First-principles data

- SrCuInS3 (Cmcm): HSE06 cell volume per atom 20.9 Å^3/atom
- Cu6GeSe8W (P63mc): r2SCAN cell volume per atom 21.7 Å^3/atom
- Al2HfZn (Cmmm): rev-vdW-DF2 cell volume per atom 16.5 Å^3/atom
- CsMgNiCl6 (C2): r²SCAN+U+rVV10 cell volume per atom 28.9 Å^3/atom